DFT results

formula, space group, case, theory, E_strained − E_unstrained [meV/atom], avg. in-plane stress (+ = tension) [GPa]
Hg2Te2Se3S, #8, "biaxial ε_∥ = +1.5%, (001) plane", rVV10, 3.436, 1.264
In2GaAlN4, P-42m, "-3% biaxial strain in the (001) plane, other dimensions held", DFT-r2SCAN, 29.74, -12.54
Al3AsSb2, #119, "-3.6% equibiaxial strain in (001), other strain components zero", DFT-PBEsol, 31.59, -5.613
Al2PdFe2B2, #65, "-2.4% equibiaxial strain in (001), other strain components zero", PET-OMat-S (machine-learned potential), 17.60, -11.84